Computed values

Q: What does r2SCAN+rVV10 give for Ba3Al2Te6 (space group #15)?
A: The formation energy is -1.42 eV/atom.

Q: What does SevenNet-l3i5 (machine-learned potential) give for Ba4ZnCuO6 (space group #12)?
A: The formation energy is -2.03 eV/atom.

Task: estimate the r2SCAN result for Gd3SiO5N (space group #36).
Answer: formation energy -3.26 eV/atom

Q: What does r2SCAN give for ZrTi2C3 (space group I4/mmm)?
A: The formation energy is -0.97 eV/atom.

Q: What does r2SCAN give for Pb4ZnTiNb2O12 (space group #6)?
A: The formation energy is -2.21 eV/atom.

Task: estimate the r2SCAN+U result for MnHf(SO4)3 (space group #161).
Answer: formation energy -2.07 eV/atom

Q: What does RPA@r2SCAN give for Ni2CuSn (space group Fm-3m)?
A: The formation energy is -0.17 eV/atom.

Task: estimate the HSE06 result for TaCuAl (space group #129) (remark: doubtful: it includes the strain energy of another functional's geometry).
Answer: formation energy -0.08 eV/atom

Q: What does PBEsol give for Y2IrSi (space group #38)?
A: The formation energy is -0.87 eV/atom.

Task: estimate the r2SCAN+rVV10 result for Y6CrBi2 (space group P-62m).
Answer: formation energy -0.54 eV/atom

Task: estimate the r2SCAN result for the random-alloy phase of Ta5Si2.25Ge0.75 (space group #140).
Answer: formation energy -0.60 eV/atom

Task: estimate the MACE-MPA-0+D3(BJ) (machine-learned potential) result for ZnIn2SnN4 (space group I-42m).
Answer: formation energy -0.05 eV/atom